Simulation summary

Formula, Symmetry, Functional, "Formation energy of a 5 nm particle, from slabs that a learned potential relaxed and DFT didn't [eV per atom]"
Ni2HfSi, P63/mmc, "r2SCAN, with faces that a learned potential relaxed and DFT didn't", -0.493